formula, symmetry, theory, result
CeAgH2Br8, P-1, r²SCAN+rVV10, "hydrogen 1s band centre (filled states only, valence band top at zero) -4.88 eV; per-atom electron population of the occupied Br(4p) states 5.2; bromine 4p band centre (filled states only, valence band top at zero) -1.64 eV"
wurtz-kesterite SnCoLi2S4, -, DFT (r2SCAN), "sulfur 3p band centre (filled states only, valence band top at zero) -2.46 eV"